First-principles data

Within r²SCAN, CdZnSSe in Pmm2, No. 25 is found to have a unit cell volume of 95.73 Å³ and a number of formula units Z of 1.